First-principles data

Crystal, Space group, Theory, Remark, Total spin moment per formula unit [μB]
CoSnO3, R-3, DFT-HSE06, not the ground state, 0.00
MgV2Se4, C2/c, r²SCAN+rVV10, -, 4.00
KNa(BF4)2, R-3, DFT-HSE06, -, 0.00
Y4Mg3In14Sn3N24, P3, DFT-r2SCAN, -, 0.00
NiTaF6, I4/mmm, PBEsol+U, another spin order may be lower, 1.00
Ba2CuO2Cl2, I4/mmm, r²SCAN+rVV10, -, 0.00
Ba4SrH4(CN2)3, P4/mbm, HSEsol, -, 0.00
TlAg7Al8S16, I-4, DFT-r2SCAN, -, 0.00
Ce5NiPb3, P63/mcm, DFT-r2SCAN, -, 6.1
Mg4Ti3VN8, P63/mmc, DFT-r2SCAN, the magnetic order is undecided, 1.00
RbCa2InBr6, Amm2, r²SCAN+rVV10, -, 0.00
Li7Cd5GaGe3O16, P1, DFT-r2SCAN, -, 0.00
Hf2VRu, P4/mmm, DFT-r2SCAN, not the ground state, 2.81
CaNi4Zn2, P42/mnm, DFT-PBE, -, 0.00
Li2ZnIn2O5, Cm, DFT-r2SCAN, -, 0.00
Fe6GaTl, P4/mmm, DFT-PBEsol, another spin order may be lower, 13.99
Ba2AlTe4, P21/m, r²SCAN+rVV10, -, 0.00
dwornikite (NiSO4·H2O), -, DFT-PBEsol, in its own antiferromagnetic order, 0.00
InTaO2, Pm, DFT-r2SCAN, -, 0.00
ScNb4GaSi3, P21, DFT-r2SCAN, -, 0.00
L10 MnGa, P4/mmm, LDA (VWN), other calculations of this phase find no net moment, 2.46
Ba2MnFeO5, Aem2, DFT-r2SCAN, -, 0.00
BiSc7Se12, C2/m, DFT-r2SCAN, -, 0.00
NdMn4Al8, I4/mmm, DFT-r2SCAN, 4f moments left out, 0.00
Li2SrGeTe4, I-42m, DFT-r2SCAN, -, 0.00
nickel(II) tungstate, P2/c, r²SCAN+rVV10, -, 0.00
Cr6Ga3CN2, Cmcm, DFT-r2SCAN, -, 0.00
lithium tellurate, C2/c, DFT-r2SCAN, -, 0.00
Ni6CoMn8O23F, P1, DFT-HSE06, -, 8.00
RhIrBeB2, P4/nmm, DFT-HSE06, -, 0.00
CaMg3Se4, P-3m1, DFT-r2SCAN, -, 0.00
CoSn2Si, Cmce, DFT-PBE, -, 0.00